formula  space group  theory  remark  result
Li4Mn2P3  C2  DFT-r2SCAN  -  cell volume V (36 atoms) 582.5 Å³
Ti5RhAl10  P4mm  DFT-r2SCAN  -  cell volume V (16 atoms) 247.6 Å³; volume per atom 15.47 Å³
ZrNb2CN2  Immm  MACE-MPA-0 (machine-learned potential)  -  cell volume V (12 atoms) 138.3 Å³
PtSe3TaTe  Cm  vdW-DF-cx  -  cell volume V (12 atoms) 278.5 Å³
BrCl4Na5  R-3m  DFT-PBEsol  -  cell volume V (hexagonal axes) 679.8 Å³; number of formula units Z 3
BCr2Zn  P63/mmc  DFT-HSE06  -  cell volume V (8 atoms) 89.46 Å³; volume per atom 11.18 Å³
Mn2Mo3O8  P63mc  MS2  -  cell volume V (Z = 2) 295.1 Å³
Al5Co4Ir  P4/mmm  DFT-r2SCAN  -  cell volume V (Z = 1) 117.9 Å³
cesium magnesium bromide (CsMgBr3)  P63/mmc  PET-OMat-S (machine-learned potential)  -  cell volume V (10 atoms) 351.2 Å³
wurtzite GaP  P63mc  DFT-r2SCAN  -  cell volume V (4 atoms) 81.04 Å³
SrMgAuGe2  I-4m2  DFT-r2SCAN  -  cell volume V (10 atoms) 216.9 Å³
Bi2TeSe2  C2/m  DFT (LDA)  -  cell volume V (Z = 4) 586.8 Å³; volume per atom 29.34 Å³
GeMg2Rh5Si2  P4/mbm  DFT-r2SCAN  -  cell volume V (Z = 2) 291.2 Å³
Ga2Ir3Zn  P4/mmm  DFT-r2SCAN  -  cell volume V 82.14 Å³; number of formula units Z 1
Ti2ZrMoTe8  P2/m  r²SCAN+rVV10  not the ground state  cell volume V 336.5 Å³; number of atoms in the cell 12
AlGaSe3  C2/m  MACE-MPA-0+D3(BJ) (machine-learned potential)  -  cell volume V (20 atoms) 441.9 Å³
BaBiNaO6Ti  F-43m  rMS-RPBEl  -  cell volume V 549.6 Å³; number of formula units Z 4
Tl2UO2Cl4  C2/m  r²SCAN+rVV10  -  cell volume V (18 atoms) 443.7 Å³
La8Sc7IrO24  P-1  DFT-HSE06  -  cell volume V 525.6 Å³; number of formula units Z 1
rubidium ozonide (RbO3)  P21/c  DFT-r2SCAN  -  cell volume V 283.2 Å³; number of atoms in the cell 16; volume per atom 17.70 Å³
ordered AlTlS0.5Se1.5  P3m1  DFT-r2SCAN  -  cell volume V (8 atoms) 184.7 Å³; volume per atom 23.09 Å³
Zn(OH)F  Pnma  DFT-HSE06  -  cell volume V (16 atoms) 153.3 Å³
AuO16Pt7  C2/m  DFT-HSE06  -  cell volume V 512.2 Å³; number of formula units Z 2
ordered CsNa0.5Li0.5Te  P-4m2  DFT-PBEsol  -  cell volume V (6 atoms) 220.1 Å³
ordered Rb0.5K0.5TlS  Pm  BEEF-vdW  -  cell volume V 216.5 Å³; number of atoms in the cell 6
CNbSnZr  P-3m1  SG4  -  cell volume V 131.8 Å³; number of atoms in the cell 8
ScBN2  Cmm2  r²SCAN+rVV10  -  cell volume V (8 atoms) 107.0 Å³
In4GaAlAs5P  Cm  DFT-PBE  -  cell volume V 648.0 Å³; number of formula units Z 2
KO6ScZr2  Imm2  r²SCAN-L  -  cell volume V 260.2 Å³; number of atoms in the cell 20
AgN2P  I-42d  DFT-r2SCAN  -  cell volume V (16 atoms) 176.5 Å³
WCo3AlCu  I4/mmm  DFT-PBEsol  -  cell volume V (24 atoms) 278.7 Å³
IrAg3  Pm-3m  DFT-PBEsol  -  cell volume V (4 atoms) 63.40 Å³